CuGeON (space group Pmc21, No. 26) by HSE06 hybrid DFT -> calculated band gap 2.3 eV
Nd5O4(TeO3)2Cl3 (space group C2/m, No. 12) by r2SCAN meta-GGA -> number of 5d electrons per neodymium atom in filled states 1.2, VBM-referenced center of mass of the occupied Nd 5d partial DOS -2.18 eV, number of 5s electrons per tellurium atom in filled states 1.4, VBM-referenced center of mass of the occupied Te 5s partial DOS -8.20 eV, number of 5p electrons per tellurium atom in filled states 1.9, VBM-referenced center of mass of the occupied Te 5p partial DOS -4.25 eV
SrNbRuAs2 (space group I-4m2) by r2SCAN meta-GGA -> G 20.0 GPa, E 55.7 GPa, Poisson's ratio 0.39, crystal density 6.75 g cm⁻³, hydrostatic bulk modulus 84.3 GPa, Ranganathan–Ostoja-Starzewski anisotropy index 1.1
Nb2PdSi2 (space group Immm, No. 71) by PET-OMAD-S (machine-learned potential) -> lowest zone-centre optic mode frequency (negative when imaginary) 112.1 cm⁻¹
SrMn2F6 (space group P-31m) by HSE06 hybrid DFT -> calculated band gap 4.7 eV
Bi2AsS (space group R-3m) by the RPA on the volume (on r2SCAN's orbitals) -> RPA equilibrium volume 25.64 Å³ per atom
Bi2In4S9 (space group P21/m) by r2SCAN+rVV10 -> G 22 GPa, E 55 GPa
F-43m InSb(110) on F-43m YPtSb(110), fit 2 by r2SCAN+rVV10 -> interfacial work of separation 1.27 J/m², minimum distance across the interface d_min 2.67 angstrom, interface dipole potential step ΔV 0.400 eV
Si33.33O66.67 glass, C_i defect by HSE06 hybrid DFT (remark: this method failed its lab check; a learned potential made the glass; HSE06 spreads holes too much in silica) -> site-to-site standard deviation of the ε(+2/+1) transition level relative to the valence band maximum 0.70 eV, site-to-site standard deviation of the ε(+1/0) transition level relative to the valence band maximum 0.27 eV, site-to-site standard deviation of the ε(0/-1) transition level relative to the valence band maximum 0.20 eV, site-to-site standard deviation of the ε(-1/-2) transition level relative to the valence band maximum 0.38 eV, site-to-site standard deviation of the ε(+2/0) transition level relative to the valence band maximum 0.46 eV
Mg4Sb2N (space group I4/mmm, No. 139) by r2SCAN meta-GGA -> average volume per atom 19 Å³ per atom
4H-SiC (space group P63mc), B on Si's site next to Sc on Si's site by HSE06 hybrid DFT -> acceptor level (-1/0) above Ev 0.82 eV, acceptor level (-1/0) below Ec 2.32 eV, double acceptor level (-2/-1) above Ev 1.46 eV, double acceptor level (-2/-1) below Ec 1.68 eV
Bi2Cu5B4O14 (space group P-1, No. 2) by r2SCAN meta-GGA -> calculated minimum direct band gap 1.52 eV, calculated band gap with SOC 1.41 eV